AsFNi in P21, #4 / DFT-r2SCAN / E above hull 349 meV atom⁻¹ / cohesive energy 3.72 eV per atom / D_calc 5.88 g/cm^3
KCaPrCl6 in P-31c / r2SCAN+rVV10 (remark: 4f levels left out) / E above hull 68 meV atom⁻¹ / D_calc 2.52 g/cm^3
Cl6CuRa2 in P21/c, #14 / r2SCAN+rVV10 / E above hull 13 meV atom⁻¹ / cohesive energy 3.94 eV per atom / D_calc 4.65 g/cm^3 / E_form (SOC) -2.233 eV per atom
AuLaO2 in R-3m, #166 / DFT-r2SCAN / E above hull 62 meV atom⁻¹ / cohesive energy 5.63 eV per atom / D_calc 7.88 g/cm^3 / E_form (SOC) -2.362 eV per atom
BaK5NbP4 in Cc, #9 / r2SCAN+rVV10 / E above hull 0.0 meV atom⁻¹ / cohesive energy 3.30 eV per atom / D_calc 2.60 g/cm^3
Fe2VS4 in Cm / DFT-r2SCAN / E above hull 47 meV atom⁻¹ / cohesive energy 4.45 eV per atom / D_calc 4.17 g/cm^3
Ag2CaCuF6 in P21/c, #14 / DFT-r2SCAN / E above hull 52 meV atom⁻¹ / cohesive energy 3.95 eV per atom / D_calc 5.22 g/cm^3
B2CaGeO6 in C2/c, #15 / DFT-r2SCAN / E above hull 54 meV atom⁻¹ / cohesive energy 6.09 eV per atom / D_calc 3.76 g/cm^3
CuS2ScSeSn in Cmcm, #63 / DFT-r2SCAN / E above hull 102 meV atom⁻¹ / cohesive energy 4.31 eV per atom / D_calc 4.97 g/cm^3 / E_form (SOC) -1.040 eV per atom
AuBr8CsFe2 in C2/m, #12 / r2SCAN+U+rVV10 / E above hull 103 meV atom⁻¹ / D_calc 4.34 g/cm^3 / E_form (SOC) -0.748 eV per atom
B9Rb4S9 in P-1, #2 / DFT-r2SCAN / E above hull 0.0 meV atom⁻¹ / cohesive energy 4.76 eV per atom / D_calc 2.43 g/cm^3
Cu2O4Pd in C2/m, #12 / r2SCAN+U / E above hull 104 meV atom⁻¹ / D_calc 6.55 g/cm^3
As6Ca10O24S in P-3, #147 / DFT-r2SCAN / E above hull 0.0 meV atom⁻¹ / cohesive energy 5.17 eV per atom / D_calc 3.69 g/cm^3
C10H12N2O7 in P1 / r2SCAN+rVV10 / E above hull 173 meV atom⁻¹ / cohesive energy 4.90 eV per atom / D_calc 1.67 g/cm^3
CdCl6SbTl in P312, #149 / r2SCAN+rVV10 / E above hull 56 meV atom⁻¹ / cohesive energy 2.79 eV per atom / D_calc 3.94 g/cm^3 / E_form (SOC) -1.173 eV per atom
AtLiO3 in P63, #173 / DFT-r2SCAN / E above hull 26 meV atom⁻¹ / D_calc 6.99 g/cm^3 / E_form (SOC) -0.881 eV per atom